When ScHfIn$_{6}$ (space group P4/mmm) is calculated with r2SCAN, the states at Fermi level with spin-orbit coupling is 0.31 per eV per atom.

We ran r2SCAN on SrPb$_{2}$O$_{3}$ (space group Pnma) and found that its shear modulus is 13 GPa and its Young's modulus is 33 GPa.

When Rb2Ag2ZrSe4 (space group C222) (at 4 GPa) is calculated with HSEsol, the calculated band gap is 2.44 eV.

When CoScTe (space group F$\bar{4}$3m) is calculated with r2SCAN, the bulk modulus is 121 GPa.